Compound, Symmetry, observed, Method, Result
magnesium aluminate spinel, "Fd3̄m, cubic", "thermal conductivity 15.1 W/(m K) (spinel, ceramic)", DFT-PBEsol, frequency of the lowest Γ-point optical mode (negative values denote imaginary frequencies) 254.3 1/cm; Tr(κ_L)/3 at 300 K 34.14 W/(m·K); direction-averaged lattice contribution to the thermal conductivity at 300 K with every element isotopically pure 34.54 W/(m·K)
Al₄In₃P₄As₃, "R3m, rhombohedral", -, DFT-r2SCAN, frequency of the lowest Γ-point optical mode (negative values denote imaginary frequencies) 34.63 1/cm
RhMg₂, "C2/c, monoclinic", -, HISS, frequency of the lowest Γ-point optical mode (negative values denote imaginary frequencies) 72.49 1/cm
Al₂GeO₅, "Cmcm, orthorhombic", -, DFT-r2SCAN, frequency of the lowest Γ-point optical mode (negative values denote imaginary frequencies) 162.3 1/cm; Tr(κ_L)/3 at 300 K 9.937 W/(m·K); direction-averaged lattice contribution to the thermal conductivity at 300 K with every element isotopically pure 9.991 W/(m·K)